Simulation summary

compound	space group	functional	remark	total magnetic moment per formula unit [μB]
PbLaFe2O6	R32	revTPSS	another spin order may be lower	6.56
trigonal SbSeI	P3m1	r2SCAN+D4	-	0.00
hexagonal KNiH3 (potassium nickel hydride)	P6_3/mmc	r2SCAN meta-GGA	-	0.00
tetragonal FeZnTe2 (iron zinc telluride)	P-4m2	WC	-	0.00
tetragonal intermetallic Ta7Co	I4/mmm	HSE12	-	0.41
tetragonal BaLaCo4As4 (barium lanthanum cobalt arsenide)	P4/mmm	r2SCAN meta-GGA	the magnetic order is undecided	0.00
monoclinic CaMn2Cl6 (calcium manganese chloride)	C2/m	r2SCAN+rVV10	-	0.00
monoclinic NiSi2Sb	P2_1/m	r2SCAN+rVV10	-	0.00
tetragonal RbMnCl3 (rubidium manganese chloride)	P4/mbm	DFT-LDA	not the ground state	5.0
rhombohedral CdCrF6 (cadmium chromium fluoride)	R-3	r2SCAN meta-GGA	-	2.0
hexagonal intermetallic UPt2Sn	P6_3/mmc	WC	other calculations of this phase find no net moment	1.34
orthorhombic CrSbS3	Pnma	GGA-PBEsol	-	3.0
Gd2C2Cl	C2/c	r2SCAN meta-GGA	-	0.00
trigonal ZnSnN2 (zinc tin nitride)	P3m1	HSE06+D3	-	0.00
cubic Co3PtN (cobalt platinum nitride)	Pm-3m	TPSS	-	5.14
trigonal InCrTeO6	P321	r2SCAN meta-GGA	the magnetic order is undecided	1.00